{"formula": "TiZnCs2Se4", "sg": "C222", "xc": "r2SCAN+rVV10", "volume of the conventional unit cell [Å³]": 476.8, "number of formula units Z": 2}
{"formula": "VMn2Mg2O5", "sg": "Immm", "xc": "r2SCAN+U", "unit cell volume (20 atoms) [Å³]": 202.6}
{"formula": "V3C2N", "sg": "C2/m", "xc": "HSE", "unit cell volume [Å³]": 103.1, "number of atoms in the cell": 12}
{"formula": "CuCdSe2O6", "sg": "P2_1/c", "xc": "SCAN", "unit cell volume [Å³]": 567.2, "number of formula units Z": 4}
{"formula": "PtBe", "sg": "Pm-3m", "xc": "r2SCAN+rVV10", "volume of the conventional unit cell [Å³]": 22.48, "number of atoms in the cell": 2, "volume per atom [Å³]": 11.24}
{"formula": "ZnRhCoMn", "sg": "F-43m", "xc": "r²SCAN", "conventional cell volume (Z = 4) [Å³]": 206.9}
{"formula": "PtSbS", "sg": "P2_13", "xc": "r²SCAN", "unit-cell volume [Å³]": 243.5, "number of atoms in the cell": 12, "volume per atom [Å³]": 20.29}
{"formula": "PaC2", "sg": "I4/mmm", "xc": "r²SCAN", "volume of the unit cell (6 atoms) [Å³]": 79.98, "volume per atom [Å³]": 13.33}
{"formula": "La2S3", "sg": "Pnma", "xc": "r²SCAN", "unit cell volume (Z = 4) [Å³]": 505.4}
{"formula": "Na2PbSnCl6", "sg": "R3", "xc": "r2SCAN+SOC", "cell volume V (hexagonal axes, Z = 3) [Å³]": 866.0}
{"formula": "cubic NbBaO3", "xc": "vdW-DF3-opt2", "conventional cell volume (5 atoms) [Å³]": 69.05, "volume per atom [Å³]": 13.81}
{"formula": "zinc blende ZnSe", "sg": "F-43m", "xc": "r2SCAN0", "unit cell volume (Z = 4) [Å³]": 181.7, "volume per atom [Å³]": 22.71}